Calculated properties

crystal  space group  method  result
hexagonal Sr-Hg-Sn compound SrHgSn  P63mc  r2SCAN  volume of the unit cell (6 atoms) 175.9 Å³
Y5GaN6  P2/m  MACE-MPA-0 (machine-learned potential)  cell volume (Z = 1) 170.6 Å³
Rb2PdNiH6  P-3m1  r2SCAN  unit cell volume (Z = 1) 150.0 Å³
trigonal KGaF3 (potassium gallium fluoride)  P-31m  r2SCAN  unit-cell volume 216.5 Å³; number of formula units Z 2
Mo2ReS4Se2  Cm  rev-vdW-DF2  volume of the unit cell (Z = 2) 334.4 Å³; volume per atom 18.58 Å³
SiC  Ama2  r2SCAN  cell volume 179.7 Å³; number of formula units Z 8; volume per atom 11.23 Å³
rhombohedral LaYO2 (lanthanum yttrium oxide)  R-3m  r2SCAN  unit cell volume (hexagonal axes) 251.3 Å³; number of formula units Z 3
1T-RhTe2  P-3m1  vdW-DF-cx  volume of the unit cell (Z = 1) 70.77 Å³; volume per atom 23.59 Å³
SrPbZnSb2  Cmc21  r2SCAN  volume of the conventional unit cell (Z = 4) 616.6 Å³; volume per atom 30.83 Å³
orthorhombic CsLiBr2 (cesium lithium bromide)  Immm  PET-OMAD-S (machine-learned potential)  unit cell volume 526.4 Å³; number of atoms in the cell 16; volume per atom 32.90 Å³
trigonal CsPbBiI6 (cesium lead bismuth iodide)  P312  r2SCAN  unit cell volume 489.8 Å³; number of formula units Z 1
CaSn2S3  I4/mmm  PET-OMAD-S (machine-learned potential)  conventional cell volume (Z = 2) 280.7 Å³